Values from experiment

compound	ordered moment (measured) [μB]
TbAgSn (for Tb, along c, 4.2 K)	8.5
NdP (Fm-3m, cubic, for Nd, 4.2 K)	1.8
Cr (bcc, approximate value, for Cr)	0.4
Fe7S8 (C2/c, monoclinic pyrrhotite, for Fe)	3.16
PrCu2Ge2 (for Pr)	2.53
Cr3Se4 (C2/m, Cr II site, for Cr, 4.2 K)	3
Nd0.45Y0.55MnO3 (b component amplitude of incommensurate cycloid, for Mn, along b, 2 K)	3.34
MnCoSi (Pnma, TiNiSi type, approximate, for Mn)	3